Rb3KBi2O5 (No. 8) by r2SCAN → K-site Vzz -0.71 ×10²¹ V/m², K quadrupolar asymmetry parameter ηQ 0.11, absolute value of eQV_zz/h at the potassium nucleus 1.04 MHz, maximum potassium nuclear quadrupole resonance (NQR) frequency 0.522 MHz
ScAl2N3 (No. 119) by r2SCAN → minimum optical phonon frequency ω_min at the Γ point (imaginary modes negative) 217.1 cm-1, directionally averaged lattice thermal conductivity κL at 300 K 98.08 W m⁻¹ K⁻¹, κph(300 K) perpendicular to the c axis 121.7 W m⁻¹ K⁻¹, Tr(κL)/3 at 300 K with zero isotopic mass variance 98.16 W m⁻¹ K⁻¹
Pd5Pt (P-6m2) by r2SCAN → magnitude of the Pd spin magnetic moment with spin-orbit coupling 0.44 μB, magnitude of the Pt spin magnetic moment with spin-orbit coupling 0.35 μB, total spin magnetic moment with spin-orbit coupling 2.48 μB per formula unit
CsCoCl3 (cesium trichlorocobaltate(II)) (No. 194), +2.25% biaxial strain in the (0001) plane by TPSS → magnetic moment 0.60 μB/atom
Imm2 Cu2SnTe3(010) on F-43m ZnS(110) by r2SCAN+rVV10 → shortest interfacial contact distance 2.35 Å, interfacial dipole energy -0.28 eV
amorphous Ta62B26N6Nb6 by r2SCAN (remark: a learned potential made the glass) → specific heat capacity in the harmonic approximation at 500 K 0.192 kJ/(kg K), specific heat capacity in the harmonic approximation at 600 K 0.196 kJ/(kg K)
MgFeSi4O10 (No. 130) by r2SCAN+U → conduction-band effective mass parallel to the ab plane 28 m_e
ScNi4Ga (Cmmm) by r2SCAN → Sc-site Vzz 4.59 ×10²¹ V/m², Sc quadrupolar asymmetry parameter ηQ 0.37, absolute value of eQV_zz/h at the scandium nucleus 24.4 MHz, maximum scandium nuclear quadrupole resonance (NQR) frequency 5.16 MHz, Ga-site Vzz 8.30 ×10²¹ V/m², Ga quadrupolar asymmetry parameter ηQ 0.96
Ba2AgNi3F12 (C2/m) by r2SCAN+U → E above hull 79 meV atom⁻¹, volumetric mass density 5.12 g/cm3
half-Heusler titanium nickel stannide, at 600 K by r2SCAN → cubic-to-harmonic force ratio in percent at classical thermal displacements 20, four-phonon scattering as a percentage of all scattering of heat-carrying phonons 7, off-diagonal contribution to lattice thermal conductivity in percent 1
BiSbTe2O7 (No. 15) by r2SCAN → hole effective mass mh* harmonically averaged over directions 1.375 m_e, energy per atom referenced to the C2 atomic arrangement 6.900 meV atom⁻¹
CoPdPt2O6 (No. 65) by r2SCAN+U and HSE06 → ε(0) 10.8
Cs2TlAcCl6 (No. 14) by r2SCAN+rVV10 → average QTAIM atomic volume of Cs 39.7 Å^3, average QTAIM atomic volume of Tl 31.9 Å^3, average QTAIM atomic volume of Ac 24.3 Å^3, average QTAIM atomic volume of Cl 37.7 Å^3
KSnAs (No. 186), at 600 K by r2SCAN+rVV10 → κL along a in a single 100 nm grain 1.4 W m⁻¹ K⁻¹, κL along b in a single 100 nm grain 1.4 W m⁻¹ K⁻¹, intragranular κ_lat along the c axis (grain size 100 nm) 0.85 W m⁻¹ K⁻¹
Au4Al3 (No. 139) by r2SCAN → intrinsic resistivity at 300 K 18.0 micro-ohm cm
CsN3O4 (caesium dinitramide) (No. 29) by r2SCAN → bulk modulus divided by modulus of rigidity 2.31, speed of sound (longitudinal) 2.72 km/s, transverse wave speed cT 1.43 km/s, average acoustic velocity 1.59 km/s, ΘD 187 K, κ_min 0.48 W m⁻¹ K⁻¹